Na3AuNb2O4 (R-3m) by DFT (r2SCAN) → volume of the unit cell (hexagonal axes, Z = 3) 375.6 Å³
Sm2NiAs2 (P63/mmc) by DFT (r2SCAN) → volume of the unit cell 217.7 Å³, number of atoms in the cell 10
Pd6GaSn2 (P-62m) by DFT (r2SCAN) → volume of the unit cell 146.9 Å³, number of atoms in the cell 9
CSi2O6 (C222) by SevenNet-0 (machine-learned potential) → volume of the unit cell 213.4 Å³, number of atoms in the cell 18, volume per atom 11.86 Å³